Compound	Symmetry	Functional	Remark	Result
SrV2O6(001)/ferroelectric orthorhombic HfO2(110) stack	-	r2SCAN+rVV10	-	work of separation per unit area 1.56 J/m^2; shortest interatomic distance across the interface 1.93 angstrom; interface dipole 0.33 eV
CuGaGeP3	Pmna	r2SCAN+rVV10	-	average volume per atom 19.1 Å3/atom
CaPd2Al	Pmmn	r2SCAN	doubtful	mean density of states in a window of roughly ±0.2 eV centred on EF 0.342 states/eV per atom
GdOHSe	P21/m	r2SCAN	-	bulk modulus K 64 GPa
Ag2EuKTe4	P4mm	r2SCAN+rVV10	-	magnetization M 0.85 μB per atom
Sc3Hg2N2	R-3m	r2SCAN+rVV10	-	shear modulus of elasticity 61 GPa; modulus of elasticity 158 GPa
Ba3PtAu2As3	R32	PBEsol	-	mean density of states in a window of roughly ±0.4 eV centred on EF 0.269 states/eV per atom; G_Hill 31.99 GPa; VRH Young's modulus 82.23 GPa; maximum zone-centre phonon frequency ω_max of the modelled cell 207.8 cm⁻¹; ΔH_mix relative to BaAuAs (P-6m2) and BaPtAs (P-6m2) -11.57 meV per atom; isotropic Poisson ratio (VRH) 0.285
Ni5Li3O10	P1	r2SCAN+U	-	shear modulus of elasticity 62 GPa; modulus of elasticity 157 GPa